At the PBEsol+DMFT level, the (100) surface of Nb2MoGa2 in P4/mbm (13.5 Å film) shows a Sommerfeld coefficient γ of 10.160 mJ/(mol K²). At the r²SCAN level, YRuIn4 in No. 51 shows a distance to the convex hull of 32 meV atom⁻¹, a cohesive energy per atom of 3.72 eV/atom, an electronic DOS g(EF) of 0.31 per eV per atom, a γ_band of 4.38 mJ/(mol K²) and a mass density of 7.97 g/cc. At the r²SCAN level, YAu2Zn2Ga in No. 164 shows a distance to the convex hull of 82 meV atom⁻¹, a cohesive energy per atom of 3.27 eV/atom, an electronic DOS g(EF) of 0.34 per eV per atom, a γ_band of 4.80 mJ/(mol K²), a mass density of 10.32 g/cc and a SOC-corrected formation energy of -0.497 eV/atom. At the r²SCAN level, BaV2SiO8 in No. 147 shows an isochoric molar heat capacity at 50 K of 37 J/(mol K), an isochoric molar heat capacity at 100 K of 88 J/(mol K), an isochoric molar heat capacity at 200 K of 164 J/(mol K), an isochoric molar heat capacity at 298 K of 209 J/(mol K), an isochoric molar heat capacity at 600 K of 266 J/(mol K) and an isochoric molar heat capacity at 1000 K of 287 J/(mol K). According to r²SCAN, Nb3In in No. 63 has a distance to the convex hull of 11 meV atom⁻¹, a cohesive energy per atom of 5.50 eV/atom, an electronic DOS g(EF) of 0.58 per eV per atom, a γ_band of 5.44 mJ/(mol K²) and a mass density of 8.72 g/cc. According to r²SCAN, Y3Al4Ge2 in No. 12 has a distance to the convex hull of 59 meV atom⁻¹, a cohesive energy per atom of 4.45 eV/atom, an electronic DOS g(EF) of 0.29 per eV per atom, a γ_band of 6.03 mJ/(mol K²) and a mass density of 4.52 g/cc. At the r²SCAN level, Nb3VC2As2 in P3m1 shows a distance to the convex hull of 36 meV atom⁻¹, a cohesive energy per atom of 6.32 eV/atom, an electronic DOS g(EF) of 0.40 per eV per atom, a γ_band of 7.52 mJ/(mol K²) and a mass density of 7.61 g/cc. According to r²SCAN+U, NiU3O10 in No. 2 has a vibrational entropy S_vib at T = 50 K of 24 J/(mol K), a vibrational entropy S_vib at T = 100 K of 87 J/(mol K), a vibrational entropy S_vib at T = 200 K of 214 J/(mol K), a vibrational entropy S_vib at T = 298 K of 316 J/(mol K), a vibrational entropy S_vib at T = 600 K of 531 J/(mol K) and a vibrational entropy S_vib at T = 1000 K of 701 J/(mol K). According to r²SCAN, MgCu2Au2 in No. 12 has a distance to the convex hull of 59 meV atom⁻¹, a cohesive energy per atom of 3.50 eV/atom, an electronic DOS g(EF) of 0.27 per eV per atom, a γ_band of 3.25 mJ/(mol K²), a mass density of 12.03 g/cc and a SOC-corrected formation energy of -0.239 eV/atom. According to r²SCAN, Pd13Te3 in No. 227 has a distance to the convex hull of 9 meV atom⁻¹, a cohesive energy per atom of 3.97 eV/atom, an electronic DOS g(EF) of 0.54 per eV per atom, a γ_band of 20.3 mJ/(mol K²), a mass density of 11.22 g/cc and a SOC-corrected formation energy of -0.206 eV/atom. At the r²SCAN+rVV10 level, In3AsP2 in Cc shows an isochoric molar heat capacity at 50 K of 47.4 J/(mol K), an isochoric molar heat capacity at 100 K of 87.0 J/(mol K), an isochoric molar heat capacity at 200 K of 125.4 J/(mol K), an isochoric molar heat capacity at 298 K of 137.4 J/(mol K), an isochoric molar heat capacity at 600 K of 146.4 J/(mol K) and an isochoric molar heat capacity at 1000 K of 148.2 J/(mol K). According to r²SCAN, La6InGe2 in No. 71 has a distance to the convex hull of 51 meV atom⁻¹, a cohesive energy per atom of 4.38 eV/atom, an electronic DOS g(EF) of 0.77 per eV per atom, a γ_band of 16.29 mJ/(mol K²) and a mass density of 6.30 g/cc.